Simulation summary

Experiment gives YSi2 (phase not stated) a band gap of 0 eV (metallic, no gap). When AlB2-type yttrium disilicide is calculated with SOGGA, the calculated E_gap is 0.0 eV.